With PET-MAD-S 1.6 (machine-learned potential), we obtain for Al6AsP5 (Cm, monoclinic) a volume of the unit cell of 501.4 Å³ and a number of formula units Z of 2.
Calculations on HgZn3S2Te2 (R3m, rhombohedral) with MACE-MPA-0 (machine-learned potential) yield a volume of the unit cell (hexagonal axes) of 635.6 Å³ and a number of formula units Z of 3.
Calculations on the calcium aluminum selenide CaAl2Se4 (Cccm, orthorhombic) with HSE06 yield a volume of the unit cell (Z = 4) of 710.5 Å³.
With LDA, we obtain for Cs2PtC2 (P-3m1) a volume of the unit cell of 134.4 Å³ and a number of formula units Z of 1.